{"compound": "Pt3Ge2Si2", "space_group": "C2/m", "system": "(001) surface, 5.0 Å film", "method": "HSE", "calculated VBM–CBM gap [eV]": 0.0}
{"compound": "cubic ZnS₂ (zinc disulfide)", "space_group": "Pa-3, No. 205", "method": "r2SCAN + spin-orbit coupling", "intrinsic conductivity normalised by the relaxation time τ at 900 K [×10¹⁸ per Ω m s]": 0.00029}
{"compound": "rhombohedral Ba₃Co₂O₈", "space_group": "R-3m, No. 166", "method": "r2SCAN+U", "dNN(Co–O) [Å]": 1.67, "dNN(Ba–O) [Å]": 2.62}
{"compound": "tetragonal Y₂Ni₂Ir₂P₃", "space_group": "I-4m2, No. 119", "method": "r²SCAN", "number of electrons in occupied 3p states per P atom": 3.7, "DOS-weighted average of E − EF over occupied P 3p states [eV]": -5.03}
{"compound": "rhombohedral In₄PAsSb₂", "space_group": "R3m, No. 160", "system": "at 1 GPa", "method": "r²SCAN", "lattice constant a [Å]": 4.414, "cell parameter along the c axis [Å]": 43.36, "ρ [g/cm^3]": 5.505, "average distance from each atom to its closest neighbor [Å]": 2.662, "shortest bond length from In to its first coordination sphere [Å]": 2.557, "first-shell In bond distance (max.) [Å]": 2.819}
{"compound": "monoclinic Fe₃Pt₄Cu₂", "space_group": "C2/m, No. 12", "method": "r²SCAN", "average Bader charge of Fe [e]": 0.78, "average Bader charge of Pt [e]": -0.71, "average Bader charge of Cu [e]": 0.24}
{"compound": "orthorhombic AgF (silver monofluoride)", "space_group": "Pmmn, No. 59", "method": "r²SCAN", "interband imaginary permittivity ε″ at 0.5 eV": 0.04, "interband imaginary permittivity ε″ at 0.75 eV": 0.02, "interband imaginary permittivity ε″ at 1 eV": 0.01, "interband imaginary permittivity ε″ at 1.25 eV": 0.07, "interband imaginary permittivity ε″ at 1.5 eV": 0.67, "interband imaginary permittivity ε″ at 2 eV": 1.6}
{"compound": "hexagonal UFe₃B₂", "space_group": "P6/mmm, No. 191", "system": "+3% biaxial strain in the (0001) plane", "method": "r²SCAN", "strain along the (0001) plane normal [%]": -1.713}
{"compound": "amorphous Y₂O₃", "system": "Nb_{Y}", "method": "HSE", "remark": "this method missed its lab check; a learned potential made the glass", "SD of vertical charge transition level from E_VBM across defect sites (q: +2 → +1) [eV]": 0.26, "SD of vertical charge transition level from E_VBM across defect sites (q: +1 → +2) [eV]": 0.24, "SD of vertical charge transition level from E_VBM across defect sites (q: 0 → +1) [eV]": 0.18, "SD of vertical charge transition level from E_VBM across defect sites (q: -1 → 0) [eV]": 0.19}
{"compound": "tetragonal Ca₃Al₂O₆ (C3A)", "space_group": "I4/mmm, No. 139", "method": "r²SCAN", "gravimetric heat capacity at constant volume (298 K) [J/(g K)]": 0.761}
{"compound": "La2CuRuO6", "space_group": "C2/m", "method": "PBEsol+U", "static dielectric constant": 24}
{"compound": "tetragonal ZrPd₄Zn₅", "space_group": "P4/mmm, No. 123", "method": "r²SCAN", "L* value": 80, "CIELAB a*": 3, "b* value": 12, "C* (CIELAB color)": 13}
{"compound": "orthorhombic V₁₂PdGe₃", "space_group": "Pmmm, No. 47", "method": "r²SCAN", "N(EF) [per eV per atom]": 1.11}
{"compound": "Ag5Zn", "space_group": "R32", "method": "r²SCAN", "unscreened free-carrier plasma energy ħω_p [eV]": 8.08, "lowest unscreened intraband plasma energy over electric-field directions [eV]": 8.02, "plasmonic figure of merit −ε′/ε″ at 633 nm": 4.2, "solar-weighted absorptance of an optically thick sample [%]": 12, "T_vis of a 10 nm film [%]": 42, "width of the photon-energy range with hyperbolic dispersion [eV]": 0.00}
{"compound": "Ag6CuSe4", "space_group": "I-42m", "method": "r²SCAN", "avg. Im ε_inter for λ from 800 to 2500 nm": 5.7}
{"compound": "tetragonal In₄GeBi₂S", "space_group": "I-42m, No. 121", "method": "mBEEF", "volume per atom [Å³ per atom]": 33}
{"compound": "tetragonal HfNi₅Si", "space_group": "P4/mmm, No. 123", "method": "r²SCAN", "average Bader charge of Hf [e]": 1.60, "average Bader charge of Ni [e]": -0.43, "average Bader charge of Si [e]": 0.57}
{"compound": "orthorhombic Cs₂MgSiS₄", "space_group": "Fddd, No. 70", "method": "r2SCAN+rVV10", "effective mass of holes in the a direction [m_e]": 1.6, "b-axis hole mass mh,b [m_e]": 1.7, "hole effective mass along the c axis [m_e]": 14}
{"compound": "hexagonal BaCdBO₃F", "space_group": "P-6, No. 174", "method": "r2SCAN0", "calculated minimum direct band gap [eV]": 6.228}
{"compound": "orthorhombic K₂Zr₂O₅", "space_group": "Pnna, No. 52", "method": "r²SCAN", "effective mass of electrons along the crystallographic b axis [m_e]": 1.2, "electron mass parallel to the c-axis [m_e]": 1.8, "electron effective mass along the a axis [m_e]": 2.2}
{"compound": "tetragonal Ni₅B₃(114) surface", "space_group": "I4/mcm, No. 140", "system": "no spin", "method": "r²SCAN", "surface energy per unit area [J m-2]": 2.3}
{"compound": "orthorhombic Sr₄Ag₃Ge", "space_group": "Pmm2, No. 25", "method": "r²SCAN", "ρλ figure of merit along the worst transport axis [×10⁻¹⁶ Ω m²]": 44.6, "current spin polarization [%]": -6}
{"compound": "SrCO3", "space_group": "P63/m", "experiment": "SrCO3 (strontianite (aragonite type), Pnma): shear modulus 32 GPa (single crystal, 298 K, from single-crystal stiffnesses, Brillouin spectroscopy)", "method": "r²SCAN", "shear modulus G [GPa]": 12, "E-modulus [GPa]": 29}
{"compound": "monoclinic CaY₂F₈", "space_group": "C2/m, No. 12", "method": "r²SCAN", "calculated VBM–CBM gap [eV]": 7.8}